Computed values

crystal  symmetry  case  functional  remark  result
Cu₂HgSnS₄  I4̄2m  (001) biaxial strain, ε = -2%  PBEsol  -  E_strained − E_unstrained 3.961 meV atom⁻¹; mean in-plane stress (negative in compression) -1.496 GPa
BeZnO2  I-42d  +1.5% biaxial strain in the (100) plane, other dimensions held  PBEsol  -  E_strained − E_unstrained 3.848 meV atom⁻¹; mean in-plane stress (negative in compression) 5.413 GPa
α-cristobalite GeO₂  P4₁2₁2  +2.4% equibiaxial strain in (100), other strain components zero  MACE-MPA-0+D3(BJ) (machine-learned potential)  -  E_strained − E_unstrained 2.892 meV atom⁻¹; mean in-plane stress (negative in compression) 1.212 GPa
LaLi₃Al₂  P6/mmm  +1% [112̄0] uniaxial strain  PBEsol  -  E_strained − E_unstrained -1.018 meV atom⁻¹; uniaxial stress (+ tensile, − compressive) -1.359 GPa
p-chloranil (C₆Cl₄O₂)  -  (001) biaxial strain, ε = +1.5%  rVV10  -  E_strained − E_unstrained 0.369 meV atom⁻¹; mean in-plane stress (negative in compression) 0.233 GPa
YAuO₂  P6₃/mmc  -1.5% [112̄0] uniaxial strain  PET-OMAD-S+D3(BJ) (machine-learned potential)  -  E_strained − E_unstrained 1.798 meV atom⁻¹; uniaxial stress (+ tensile, − compressive) -2.366 GPa
WO₂  Fm3̄m  (001) biaxial strain, ε = +1%  PET-MAD-S 1.6 (machine-learned potential)  -  E_strained − E_unstrained 3.852 meV atom⁻¹; mean in-plane stress (negative in compression) 6.338 GPa
SrCuO₂  Cmcm  (010) biaxial strain, ε = -2%  PET-OMAD-S (machine-learned potential)  -  E_strained − E_unstrained 5.722 meV atom⁻¹; mean in-plane stress (negative in compression) -3.373 GPa
brookite TiO2  Pbca  +1.5% biaxial strain in the (001) plane, other dimensions held  CHGNet 0.3.0 (machine-learned potential)  -  E_strained − E_unstrained 5.632 meV atom⁻¹; mean in-plane stress (negative in compression) 5.509 GPa
In₃GaP₂As₂  Amm2  shear strain of +3.38% between the [100] and [010] directions  PBEsol  -  E_strained − E_unstrained 1.899 meV atom⁻¹; tangential stress 0.705 GPa
CdP₂  Pna2₁  -0.5% [010] uniaxial strain  PBEsol+D3(BJ)  -  E_strained − E_unstrained 0.120 meV atom⁻¹; uniaxial stress (+ tensile, − compressive) -0.287 GPa
Na₂LaScSeS₃  Pm  (010) biaxial strain, ε = +1%  vdW-DF3-opt2  -  E_strained − E_unstrained 1.263 meV atom⁻¹; mean in-plane stress (negative in compression) 0.901 GPa
Pb4STe3  C2/m  -1.5% uniaxial strain along [010]  PBEsol  -  E_strained − E_unstrained 1.135 meV atom⁻¹; uniaxial stress (+ tensile, − compressive) -0.769 GPa
Fe₂Pt₂PdNi₂  C2/m  +1% [001] uniaxial strain, lateral dimensions fixed  PET-OMat-S (machine-learned potential)  -  E_strained − E_unstrained 1.180 meV atom⁻¹; uniaxial stress (+ tensile, − compressive) 2.743 GPa
AgAlS₂  P3m1  -2.4% equibiaxial strain in (112̄0), other strain components zero  PET-OMAD-S+D3(BJ) (machine-learned potential)  -  E_strained − E_unstrained 16.23 meV atom⁻¹; mean in-plane stress (negative in compression) -6.609 GPa
2H-SnS2  P-3m1  +1.6% biaxial strain in the (10-10) plane  r²SCAN+D3(BJ)  -  E_strained − E_unstrained 2.937 meV atom⁻¹; mean in-plane stress (negative in compression) 1.230 GPa
AlAs  -  (110) biaxial strain, ε = +1.5%  TM  -  E_strained − E_unstrained 4.846 meV atom⁻¹; mean in-plane stress (negative in compression) 2.271 GPa
CdSiP₂  I4̄2d  +1.2% [110] uniaxial strain  LDA  -  E_strained − E_unstrained 0.978 meV atom⁻¹; uniaxial stress (+ tensile, − compressive) 1.288 GPa
Sn₂As₂Te₅  P3̄m1  -1.5% equibiaxial strain in (0001), other strain components zero  r²SCAN+rVV10  -  E_strained − E_unstrained 4.939 meV atom⁻¹; mean in-plane stress (negative in compression) -1.802 GPa
Mg2SSe  P-4m2  +2.4% uniaxial strain along [001]  PBEsol  -  E_strained − E_unstrained 1.149 meV atom⁻¹; uniaxial stress (+ tensile, − compressive) 0.668 GPa
ScSb₃Se₄Te₂  -  atomically thin sheet, uniaxial strain of +1% in the sheet plane, transverse to the shortest primitive vector  MACE-MPA-0+D3(BJ) (machine-learned potential)  -  E_strained − E_unstrained 0.483 meV atom⁻¹; σ2D (uniaxial, tensile positive) 0.542 N/m
Sr4CdHgAs4  Cm  +1% biaxial strain in the (001) plane  PBEsol  -  E_strained − E_unstrained 1.489 meV atom⁻¹; mean in-plane stress (negative in compression) 0.848 GPa
CoSn₄  P4/nbm  (001) biaxial strain, ε = +0.5%  PET-MAD-S 1.6 (machine-learned potential)  -  E_strained − E_unstrained 0.613 meV atom⁻¹; mean in-plane stress (negative in compression) 0.855 GPa
Ti₃C₂As  P6₃/mmc  (101̄0) biaxial strain, ε = -3%  PET-OMAD-S (machine-learned potential)  -  E_strained − E_unstrained 24.42 meV atom⁻¹; mean in-plane stress (negative in compression) -11.51 GPa
B2 CoGa  -  +2.4% [001] uniaxial strain  PET-OMAD-S (machine-learned potential)  -  E_strained − E_unstrained 0.830 meV atom⁻¹; uniaxial stress (+ tensile, − compressive) 0.693 GPa
ZnGaF₅  Immm  +3% [100] uniaxial strain, lateral dimensions fixed  HSE06  doubtful: two programs disagree under PBEsol  E_strained − E_unstrained 6.451 meV atom⁻¹
L12 TiPd₃  -  -2.4% [111] uniaxial strain  MACE-MPA-0 (machine-learned potential)  -  E_strained − E_unstrained 8.109 meV atom⁻¹; uniaxial stress (+ tensile, − compressive) -7.214 GPa
RbMg₄P₂As  P4/mmm  +2.4% [100] uniaxial strain  PBEsol+D3(BJ)  -  E_strained − E_unstrained 3.782 meV atom⁻¹; uniaxial stress (+ tensile, − compressive) 2.105 GPa
Bi₂O₂Se  I4/mmm  +0.75% [100] uniaxial strain  PET-MAD-S 1.6 (machine-learned potential)  -  E_strained − E_unstrained 0.408 meV atom⁻¹; uniaxial stress (+ tensile, − compressive) 0.932 GPa
chalcopyrite CuAlTe₂  -  -2.4% equibiaxial strain in (001), other strain components zero  optB86b-vdW+U  -  E_strained − E_unstrained 11.72 meV atom⁻¹; mean in-plane stress (negative in compression) -2.971 GPa
In₅GaP₅As  P3m1  (112̄0) biaxial strain, ε = -2%  r²SCAN+SOC  -  E_strained − E_unstrained 8.855 meV atom⁻¹; mean in-plane stress (negative in compression) -2.832 GPa
Ru2NiAl  Fm-3m  -1% biaxial strain in the (001) plane  PET-OMat-S (machine-learned potential)  -  E_strained − E_unstrained 1.121 meV atom⁻¹; mean in-plane stress (negative in compression) -1.377 GPa